DFT results

crystal	space group	case	method	E$_{surf}$ [J m-2]
NbP	I41md	(112) surface	r2SCAN meta-GGA	2.21